Simulation summary

| Compound | Space group | Functional | Remark | Result |
|---|---|---|---|---|
| silicon | - | AM05 | - | cell volume V (8 atoms) 161.1 Å³ |
| BaSb2B2O7 | R32 | r²SCAN+rVV10 | - | cell volume V (hexagonal axes) 488.5 Å³; number of formula units Z 3 |
| tetragonal CuIrSr2C | P4/mmm, No. 123 | DFT (LDA) | - | cell volume V 105.4 Å³; number of formula units Z 1; volume per atom 21.07 Å³ |
| monoclinic Hf2NiGeTe5 | Pm, No. 6 | r²SCAN+rVV10 | - | cell volume V (18 atoms) 504.5 Å³ |
| PdAu2In4 | R-3m | N12 | - | cell volume V (hexagonal axes, 21 atoms) 469.3 Å³; volume per atom 22.35 Å³ |
| monoclinic zirconium germanate | P21, No. 4 | SevenNet-0 (machine-learned potential) | doubtful: it relaxed to a cell whose proportions differ from the given one's by over 8% | cell volume V (Z = 2) 134.7 Å³ |
| rhombohedral Al3CuIr2Ru2 | R-3m, No. 166 | PET-OMat-S (machine-learned potential) | - | cell volume V (hexagonal axes, Z = 3) 323.4 Å³ |
| orthorhombic InFeN2 | Pna21, No. 33 | DFT-r2SCAN | - | cell volume V (16 atoms) 213.0 Å³; volume per atom 13.31 Å³ |
| monoclinic AlGa4PSb4 | Cm, No. 8 | PET-MAD-S 1.6 (machine-learned potential) | - | cell volume V 541.4 Å³; number of formula units Z 2 |
| rhombohedral nickel stannate | R-3, No. 148 | r²SCAN+U | - | cell volume V (hexagonal axes) 334.8 Å³; number of atoms in the cell 30 |
| hexagonal Al2FeSc6 | P-62m, No. 189 | MACE-MPA-0 (machine-learned potential) | - | cell volume V (9 atoms) 185.0 Å³ |
| VO2F | Cc | r²SCAN+U | - | cell volume V (Z = 4) 194.6 Å³ |
| tetragonal TiCdNa2O4 | I-4, No. 82 | DFT-r2SCAN | - | cell volume V 239.6 Å³; number of formula units Z 2; volume per atom 14.98 Å³ |
| tetragonal ZnFeTi4 | P4/mmm, No. 123 | DFT-PBEsol | - | cell volume V 88.09 Å³; number of formula units Z 1 |
| monoclinic Ga8YSr | C2/m, No. 12 | DFT-PBEsol | - | cell volume V (Z = 2) 395.1 Å³ |
| orthorhombic GaInAg2S4 | Ama2, No. 40 | PW91 | - | cell volume V (32 atoms) 778.0 Å³ |
| monoclinic scandium sesquisulfide | C2/c, No. 15 | PET-OMat-S+D3(BJ) (machine-learned potential) | - | cell volume V (20 atoms) 408.8 Å³ |
| rhombohedral PtMnBr6 | R-3, No. 148 | r²SCAN+U+rVV10 | - | cell volume V (hexagonal axes) 621.1 Å³; number of atoms in the cell 24; volume per atom 25.88 Å³ |
| Y4MgRu2Cu | R-3m | DFT-r2SCAN | - | cell volume V (hexagonal axes, 24 atoms) 508.8 Å³; volume per atom 21.20 Å³ |
| brucite magnesium dihydroxide | P-3m1, No. 164 | BLYP | - | cell volume V 45.50 Å³; number of formula units Z 1; volume per atom 9.100 Å³ |
| orthorhombic germanium difluoride | P212121, No. 19 | DFT-r2SCAN | - | cell volume V (12 atoms) 195.7 Å³; volume per atom 16.31 Å³ |
| hexagonal InKSi | P-6m2, No. 187 | PET-MAD-S 1.6 (machine-learned potential) | - | cell volume V 92.84 Å³; number of atoms in the cell 3 |
| magnesioferrite (magnesium ferrite) | - | r²SCAN+U | - | cell volume V (56 atoms) 607.0 Å³; volume per atom 10.84 Å³ |
| tetragonal ordered CdS0.25Te0.75 | I-42m, No. 121 | r²SCAN+D4+SOC | - | cell volume V 513.4 Å³; number of atoms in the cell 16 |
| rhombohedral potassium hydrogen fluoride | R-3m, No. 166 | DFT-HSE06 | - | cell volume V (hexagonal axes) 209.1 Å³; number of atoms in the cell 12 |
| monoclinic MoHg2Te2O8 | C2/c, No. 15 | DFT-HSE06 | - | cell volume V 1284 Å³; number of formula units Z 4; volume per atom 24.69 Å³ |
| monoclinic Al2Cu8Pt3Co | Pm, No. 6 | MACE-MPA-0 (machine-learned potential) | - | cell volume V 187.0 Å³; number of atoms in the cell 14 |
| rhombohedral PdMnF6 | R-3, No. 148 | r²SCAN+U | - | cell volume V (hexagonal axes, Z = 3) 297.1 Å³ |
| CaMgSn2Al | I-4m2 | MACE-MPA-0 (machine-learned potential) | - | cell volume V (Z = 2) 264.9 Å³ |
| kotulskite (palladium monotelluride) | P63/mmc, No. 194 | TPSS | - | cell volume V (Z = 2) 86.60 Å³ |
| CdSiP2 | I-42d | DFT (LDA) | - | cell volume V 329.0 Å³; number of atoms in the cell 16 |
| rhombohedral Ga3Ir4Mn | R-3m, No. 166 | DFT-r2SCAN | - | cell volume V (hexagonal axes, Z = 3) 332.6 Å³; volume per atom 13.86 Å³ |